Computed values

Within r2SCAN meta-GGA, Ba4GdSbO8 (space group Cmmm) is found to have an effective density of valence states at 300 K of 1.6e+20 per cm³, a distance to the next valence band of its spin of 0.39 eV and a distance to the valence top of the other spin of 0.30 eV.